First-principles data

Task: estimate the PET-OMat-S (machine-learned potential) result for TaTi5Sb2 in P-4m2, No. 115.
Answer: lowest optical phonon frequency at Γ (imaginary shown as negative) 85.20 cm^-1

Task: estimate the rVV10 result for C4H5N3O2 in P1 (at 4.5 GPa).
Answer: lowest optical phonon frequency at Γ (imaginary shown as negative) 120.8 cm^-1

Q: What does DFT-r2SCAN give for the (001) surface of Pd2OCl2 in I41/amd, No. 141 (a half-occupied layer of Pd termination above Cl)?
A: The surface formation energy is 0.89 J m-2.

Q: What does DFT-r2SCAN give for spinel CdCr2O4 in Fd-3m (remark: the magnetic order is undecided)?
A: The magnetic moment is 0.00 μB/atom.

Task: estimate the DFT-r2SCAN result for Zn5Pd6Hf in Cmmm, No. 65.
Answer: electronic density of states N(E_F) with SO coupling 0.26 per eV per atom

Q: What does SevenNet-0 (machine-learned potential) give for Ge5Si2C in P3m1 (+0.75% uniaxial strain along [11-20])?
A: The lowest optical phonon frequency at Γ (imaginary shown as negative) is 48.30 cm^-1.

Task: estimate the DFT-r2SCAN result for Pt12Ni3V in P4/mmm, No. 123.
Answer: avg. Bader charge (V) 1.44 e, avg. Bader charge (Ni) 0.54 e and avg. Bader charge (Pt) -0.25 e

Q: What does DFT-r2SCAN give for Cu2CdSnSeS3 in P1 (on the lattice of Cu2CdGeSeS3)?
A: The m_e* is 0.08 mₑ.

Task: estimate the DFT-r2SCAN result for defect chalcopyrite Ga2ZnTe4 in I-4, No. 82.
Answer: rigidity modulus 22 GPa and E-modulus 55 GPa

Task: estimate the DFT-r2SCAN result for InNiSe2 in Cc, No. 9.
Answer: magnetic moment 0.25 μB/atom

Q: What does r²SCAN+rVV10 give for In2GaBi in P4/mmm?
A: The bare plasma frequency ω_pl is 8.39 eV, the RMS Fermi velocity is 12.1 ×10⁵ m/s, the figure of merit ρ_0λ is 9.01 ×10⁻¹⁶ Ω m², the minimum plasma frequency is 7.69 eV, the largest principal value of ω_p is 8.71 eV and the ρ_0λ along the best axis is 8.59 ×10⁻¹⁶ Ω m².

Task: estimate the DFT-PBEsol result for CuPd2Sc in I4/mmm, No. 139.
Answer: enthalpy of formation -0.69 eV per atom

Q: What does the study of a defect (r²SCAN, against HSE06's band edges) give for the H_{i} defect in ordered AgAlSe1.5S0.5 in C2, No. 5?
A: The defect formation energy E_f (E_F at midgap, most favorable chemical potentials) is 1.67 eV.

Q: What does r²SCAN with spin–orbit coupling give for CrTi2Si2 in P4/mbm, No. 127?
A: The orbital moment of Ti for a-axis magnetisation is -0.007 μB.

Q: What does DFT-PBEsol give for ZnHgAs2P2 in P1 (C2 order with 67% unlike pairs)?
A: The a-axis lattice constant is 4.429 Å, the lattice parameter b is 5.686 Å, the c is 5.968 Å, the volumetric mass density is 6.184 g/cc and the average nearest-neighbor distance is 2.385 Å.

Task: estimate the DFT-r2SCAN result for InZr6Sb2 in P-62m, No. 189.
Answer: ρλ along the worst axis 76.5 ×10⁻¹⁶ Ω m²

Q: What does DFT-r2SCAN give for the V_{Fe}^{0} defect in Fe4Er3Ge4 in Immm, No. 71 (remark: 4f moments left out)?
A: The total magnetic moment change ΔM upon vacancy formation is 2.75 μB.

Q: What does DFT-r2SCAN give for the (001) surface of Ca3Ba2Si2N6 in C2/m, No. 12?
A: The surface formation energy is 0.71 J m-2.

Q: What does r²SCAN+rVV10 give for In2Ba4Te2S5 in P4/mbm, No. 127 (temperature: 600 K)?
A: The frequency ω at which the normalized cumulative κ_L reaches 50% is 34 cm^-1 and the frequency ω at which the normalized cumulative κ_L reaches 90% is 84 cm^-1.

Task: estimate the r²SCAN+rVV10 result for RhNb2Te6 in C2/m, No. 12.
Answer: bare plasma frequency ω_pl 2.74 eV, RMS Fermi velocity 4.08 ×10⁵ m/s, figure of merit ρ_0λ 27.6 ×10⁻¹⁶ Ω m², minimum plasma frequency 1.61 eV, largest principal value of ω_p 3.89 eV and ρ_0λ along the best axis 14.2 ×10⁻¹⁶ Ω m²

Task: estimate the r²SCAN+U+rVV10 result for Al2FeBr8 in C2/m, No. 12.
Answer: volume per atom 30.1 Å^3/atom

Q: What does MACE-MPA-0 (machine-learned potential) give for Mo5VGe2 in P-4m2, No. 115?
A: The volume per atom is 15.0 Å^3/atom.

Q: What does DFT-r2SCAN give for double perovskite ReCoCa2O6?
A: The average cobalt spin moment with its induced spin polarisation included is 2.82 μB and the average rhenium spin moment with its induced spin polarisation included is 0.82 μB.

Task: estimate the MACE-MPA-0 (machine-learned potential) result for Ga3AlP2As2 in P3m1 (+0.8% uniaxial strain along [1-100]).
Answer: energy relative to the unstrained structure 0.453 meV atom⁻¹ and uniaxial stress (+ tensile, − compressive) 0.819 GPa